Simulation summary

PET-OMat-S (machine-learned potential) run on CaMgCu [P4/nmm] finished: unit-cell volume = 139.2 Å³, number of atoms in the cell = 6
GGA-PBEsol run on Mg3Nb2O8 [C2/m] finished: unit cell volume (Z = 2) = 306.5 Å³, volume per atom = 11.79 Å³
r²SCAN run on CsTh6Al7Sn2Si9 [P-6m2] finished: cell volume V = 580.0 Å³, number of formula units Z = 1
LDA+SOC run on ordered AlSb0.25As0.75 [P-43m] finished: unit-cell volume = 190.0 Å³, number of atoms in the cell = 8
CHGNet 0.3.0 (machine-learned potential) run on hafnium oxysulfide (HfOS) [P213] finished: unit cell volume (12 atoms) = 185.4 Å³
r²SCAN+U+rVV10 run on Mg8Mn3O11 [R-3m] finished: cell volume (hexagonal axes) = 639.5 Å³, number of atoms in the cell = 66
GGA-PBEsol run on U3RuRh2Sn3 [P-6] finished: unit cell volume (9 atoms) = 180.8 Å³, volume per atom = 20.09 Å³
HSE run on RhCu7 [Fm-3m] finished: cell volume (32 atoms) = 391.4 Å³, volume per atom = 12.23 Å³
r²SCAN run on CmSe2 [Fm-3m] finished: unit cell volume = 327.9 Å³, number of atoms in the cell = 12
r²SCAN+rVV10 run on Cs2RbScCl6 [Fm-3m] finished: unit cell volume = 1340 Å³, number of formula units Z = 4
r²SCAN run on CrFe2Ni [P4/mmm] finished: cell volume V (Z = 1) = 46.60 Å³
HSE run on Ac3AgGeS7 [P63] finished: volume of the conventional unit cell (24 atoms) = 601.7 Å³, volume per atom = 25.07 Å³